When Ta2Sc2N (P-1) is calculated with r²SCAN (remark: the magnetic order is undecided), the magnetic moment is 0.12 μB per formula unit.